{"compound": "L12 Fe3Ni", "method": "MEAM (force field)", "volume of the conventional unit cell [Å³]": 46.97, "number of atoms in the cell": 4}
{"compound": "cubic WRu2Li intermetallic", "space_group": "Fm-3m, no. 225", "method": "LDA", "volume of the conventional unit cell (Z = 4) [Å³]": 208.7, "volume per atom [Å³]": 13.04}